Calculated properties

Q: What does r2SCAN + SOC give for electrons in C4H10CaN2O10 (C2/c) (remark: The electrons are so heavy that they may hop rather than move in bands, which the calculation assumes)?
A: The thermopower S with 1e+18 carriers/cm³ at 300 K is -704 uV/K, the thermopower S with 1e+19 carriers/cm³ at 300 K is -506 uV/K and the thermopower S with 1e+20 carriers/cm³ at 300 K is -307 uV/K.

Task: estimate the HSE06 + SOC result for negative charge carriers (e⁻) in SrPO$_{3}$F (#14).
Answer: thermopower S with 1e+18 carriers/cm³ at 300 K -399 uV/K, thermopower S with 1e+19 carriers/cm³ at 300 K -209 uV/K and thermopower S with 1e+20 carriers/cm³ at 300 K -66 uV/K

Q: What does r2SCAN + SOC give for valence-band holes in MgCd$_{4}$O$_{5}$ (#82) (remark: The undoped crystal's own electrons and holes change the coefficient by 10 μV/K or more up to 10¹⁸ per cm³ at 600 K and up to 10¹⁹ at 900 K, and the second set's often at heavier doping and lower temperature too. Those values, of which some even have their sign reversed, hang on the gap, and on giving electrons and holes the same relaxation time. r2SCAN usually makes a gap too narrow. HSE06 gives these bands a gap of 1.62 eV)?
A: The thermopower S with 1e+18 carriers/cm³ at 300 K is 697 uV/K, the thermopower S with 1e+19 carriers/cm³ at 300 K is 500 uV/K, the thermopower S with 1e+20 carriers/cm³ at 300 K is 307 uV/K and the thermopower S with 1e+21 carriers/cm³ at 300 K is 138 uV/K.

Task: estimate the r2SCAN + SOC result for electrons in HgAl2Te4 (I-4).
Answer: thermopower S with 1e+18 carriers/cm³ at 300 K -410 uV/K, thermopower S with 1e+19 carriers/cm³ at 300 K -230 uV/K, thermopower S with 1e+20 carriers/cm³ at 300 K -91 uV/K and thermopower S with 1e+21 carriers/cm³ at 300 K -24 uV/K